Calculated properties

With r2SCAN+U+rVV10, we obtain for MnLiBr3 (P21/m) an energy above hull of 38 meV/atom and a density of 3.99 g/cm³.
With HSE06 hybrid DFT, we obtain for RuZnTlCl6 (P312) a calculated least direct gap of 1.89 eV.
Calculations on PtCuAg2O4 (P2/m) with r2SCAN meta-GGA yield a bulk modulus of 139 GPa.
With r2SCAN+U and HSE06, we obtain for Nd2CoPtO6 (P21/c) a static permittivity of 15.2.
Calculations on CuCo8Hf3 (R3m) with r2SCAN meta-GGA yield a magnetisation of 0.72 T and a spin polarisation at Fermi level of -53 %.
With LC-ωPBE, we obtain for AuLi7N2 (Cmmm) a calculated widest gap near the Fermi level of 3.620 eV and a calculated gap between filled and empty levels of 3.620 eV.
Calculations on AgPtZrMg (F-43m) with r2SCAN meta-GGA yield a states at the Fermi level per eV per atom of its element (Zr 4d) of 1.48, a states at the Fermi level per eV per atom of its element (Pt 5d) of 0.26 and a states at the Fermi level per eV per atom of its element (Ag 4d) of 0.12.
With r2SCAN+U and HSE06, we obtain for ScNi2AsO6 (R3) an electronic permittivity of 4.26, an ionic permittivity of 8.53, a refractive index of 2.06, a birefringence of 0.016, a reflectance below the gap of 0.121 and an electronic polarisability of 12.5 Å³ per formula unit.
Calculations on Si0.52Al0.48O1.28N0.32 glass with r2SCAN+rVV10 (remark: a learned potential made the glass) yield a harmonic heat capacity (500 K) of 0.987 J/(g K) and a harmonic heat capacity (600 K) of 1.05 J/(g K).
Calculations on AgSr2As (Fm-3m) (keeping the Ba2AgAs lattice) with GGA-PBEsol (remark: doubtful: the gap is so narrow that the bands may be crossed or inverted) yield a calculated band gap of 0.09 eV.
With r2SCAN+rVV10, we obtain for WNbSeS3 (Pm) a bulk modulus of 55 GPa.
With r2SCAN meta-GGA, we obtain for Al3Au4Sr2Ge (P-4m2) an absorption of a small sphere in water (400 to 700 nm) of 26 μm²/μm³ and an absorption of a small sphere in water (700 to 1350 nm) of 3.6 μm²/μm³.
With r2SCAN with HSE06's shift, we obtain for (HfO2)0.91(TiO2)0.09 glass (remark: a learned potential made the glass) a calculated Tauc gap of 4.528 eV and a refractive index at 633 nm of 2.093.
With r2SCAN+rVV10, we obtain for KTlSiTe2S (C2/m) a mean Bader charge (K) of 0.82 e, a mean Bader charge (Tl) of 0.45 e, a mean Bader charge (Si) of 1.69 e, a mean Bader charge (Te) of -0.77 e and a mean Bader charge (S) of -1.41 e.
With GGA-PBEsol, we obtain for Cu2PdF5 (C2/m) (keeping the PdAg2F5 lattice) (remark: doubtful) a mean distance from the Cu site to its 2 nearest neighbours of 1.872 Å.
With r2SCAN meta-GGA, we obtain for LaHf2Ir2 (I4/mmm) a phonon-limited resistivity at 300 K of 42.0 μΩ cm.
With r2SCAN meta-GGA, we obtain for WMoNi2P4 (P-6m2) a states at Fermi level with spin-orbit coupling of 0.25 per eV per atom.
Calculations on LaPdAl (Pnma) with r2SCAN meta-GGA yield a nearest neighbours (Pd–Al) of 2.59 Å and a nearest neighbours (La–Pd) of 2.88 Å.
With r2SCAN+U and HSE06, we obtain for CsMnCl3·2H2O (Pcca) a static permittivity of 6.8.
With HSE06 hybrid DFT, we obtain for a Cl_i center in N57.14Si42.86 glass (remark: this method missed its lab check in oxides; a learned potential made the glass) a standard deviation over sites of the vertical level above valence band (charge 0 to -1) of 0.50 eV.
With r2SCAN meta-GGA, we obtain for Ca6N3H2I (P-3m1) an electrons per atom (filled shells, N 2p) of 4.9, a band centre from the valence band top (filled shells, N 2p) of -0.56 eV, an electrons per atom (filled shells, H 1s) of 1.6, a band centre from the valence band top (filled shells, H 1s) of -3.19 eV, an electrons per atom (filled shells, I 5p) of 5.7 and a band centre from the valence band top (filled shells, I 5p) of -3.03 eV.
With r2SCAN meta-GGA, we obtain for Os2TaHf3N (Fd-3m) a volume of 16.2 Å³/atom.
Calculations on W2Nb4Ta3 (C2/m) with r2SCAN meta-GGA yield a mean Bader charge (Ta) of 0.21 e, a mean Bader charge (Nb) of 0.19 e and a mean Bader charge (W) of -0.68 e.
With r2SCAN meta-GGA, we obtain for GaGeO3 (P-31m) a bulk modulus of 137 GPa.